* Nb₄CoIr₃Pb₄ [P4̄3m]: MS2 volume of the unit cell 237.9 Å³, number of formula units Z 1
* Sc₈PdCu₂ [C2/m]: r2SCAN volume of the unit cell (22 atoms) 452.4 Å³
* Cs₂TlAs [Amm2]: PBEsol volume of the unit cell (8 atoms) 340.1 Å³
* AlGaO₃ [R32]: LDA volume of the unit cell (hexagonal axes, 30 atoms) 267.6 Å³